orthorhombic K2SO4, hole transport by r2SCAN with spin–orbit coupling (remark: The holes are so heavy that they may hop rather than move in bands, which the calculation assumes) -> Seebeck coefficient at 600 K (doping 1e+18 per cm³) 843 μV/K, Seebeck coefficient at 600 K (doping 1e+19 per cm³) 644 μV/K, Seebeck coefficient at 600 K (doping 1e+20 per cm³) 446 μV/K, Seebeck coefficient at 600 K (doping 1e+21 per cm³) 252 μV/K
2H-MoS2 (P6_3/mmc), hole transport by HSE06 with spin–orbit coupling -> Seebeck coefficient at 600 K (doping 1e+18 per cm³) 538 μV/K, Seebeck coefficient at 600 K (doping 1e+19 per cm³) 342 μV/K, Seebeck coefficient at 600 K (doping 1e+20 per cm³) 162 μV/K, Seebeck coefficient at 600 K (doping 1e+21 per cm³) 48 μV/K
Bi14Mo5O36 (C2), hole transport by DFT-HSE06 (remark: The holes are so heavy that they may hop rather than move in bands, which the calculation assumes) -> Seebeck coefficient at 600 K (doping 1e+18 per cm³) 803 μV/K, Seebeck coefficient at 600 K (doping 1e+19 per cm³) 605 μV/K, Seebeck coefficient at 600 K (doping 1e+20 per cm³) 406 μV/K, Seebeck coefficient at 600 K (doping 1e+21 per cm³) 208 μV/K
C4H7InO5 (Cmcm), hole transport by HSE06 with spin–orbit coupling -> Seebeck coefficient at 600 K (doping 1e+18 per cm³) 709 μV/K, Seebeck coefficient at 600 K (doping 1e+19 per cm³) 511 μV/K, Seebeck coefficient at 600 K (doping 1e+20 per cm³) 314 μV/K, Seebeck coefficient at 600 K (doping 1e+21 per cm³) 128 μV/K